First-principles data

trigonal Ga₆Pt₂Pd in P-3m1, No. 164 / r2SCAN / volume of the unit cell (9 atoms) 156.2 Å³
triclinic TcTa₆USr₁₆O₂₄N₈ in P1, No. 1 / r2SCAN / unit-cell volume 833.3 Å³ / number of atoms in the cell 56
tetragonal LaNaCs₂Br₄Cl₂ in I4/mmm, No. 139 / PBEsol+D3(BJ) / volume of the unit cell (20 atoms) 680.5 Å³
Ba2Pt3AgSn4 in P-4m2 / PBEsol / unit cell volume 240.4 Å³ / number of formula units Z 1
orthorhombic Zn₃ZrHf in Cmcm, No. 63 / r2SCAN / cell volume (Z = 4) 349.6 Å³
Al3GaC2O2 in Fmm2 / SCAN+rVV10 / cell volume V 362.5 Å³ / number of formula units Z 4
triclinic Cd₄Mg₂SSe₅ in P1, No. 1 / SevenNet-0 (machine-learned potential) / cell volume (12 atoms) 339.3 Å³
tetragonal AlYLu₂O₆ in I4/m, No. 87 / MACE-MPA-0 (machine-learned potential) / cell volume 242.7 Å³ / number of formula units Z 2
monoclinic GaInAsP in Cc, No. 9 / SCAN+rVV10 / cell volume (16 atoms) 380.5 Å³ / volume per atom 23.78 Å³
cubic IrNbTa₂ in Fm-3m, No. 225 / r2SCAN+SOC / volume of the conventional unit cell (Z = 4) 266.7 Å³
hexagonal RhHfGe in P-62m, No. 189 / r2SCAN / unit-cell volume (Z = 3) 146.3 Å³ / volume per atom 16.26 Å³
triclinic Pb₅TeSe₄ in P-1, No. 2 / HSE06 / unit cell volume (10 atoms) 303.6 Å³ / volume per atom 30.36 Å³